We ran ensemble Monte Carlo (on r²SCAN's valleys corrected by HSE06) on As2Ba2Cd (Cmc2_1, orthorhombic) and found that its maximum of the electron velocity–field curve is 1.10 10⁷ cm/s, its electric field to reach 90% of the maximum electron drift velocity is 18 kV/cm, its electron drift mobility in the field direction from Monte Carlo simulation is 630 cm2/V·s and its electron v_avg from x = 0 to 50 nm under an applied field of 100 kV/cm is 2.09 10⁷ cm/s.